Simulation summary

## orthorhombic antimony triselenide
r2SCAN+rVV10 results
conventional cell volume: 556.0 Å³
number of atoms in the cell: 20

## Y2BiSbO8 (space group Cmmm, no. 65)
r2SCAN results
unit cell volume: 332.6 Å³
number of atoms in the cell: 24
volume per atom: 13.86 Å³

## zinc silicate (space group P4122, no. 91)
r2SCAN results
unit cell volume: 270.5 Å³
number of atoms in the cell: 28

## CdMgSSe (space group R3m, no. 160)
PET-OMat-S (machine-learned potential) results
conventional cell volume (hexagonal axes): 317.0 Å³
number of formula units Z: 3

## KCu4AsS4 (space group P21, no. 4)
r2SCAN results
volume of the unit cell: 386.4 Å³
number of atoms in the cell: 20

## NbVPd2 (space group P4/mmm, no. 123)
r2SCAN results
cell volume V (4 atoms): 61.12 Å³

## Cs2Cu2TiS4 (space group P42/mcm, no. 132)
PBE results
volume of the conventional unit cell (Z = 2): 456.8 Å³

## LaCoNiGa5 (space group C2/m)
r2SCAN results
volume of the unit cell (32 atoms): 537.9 Å³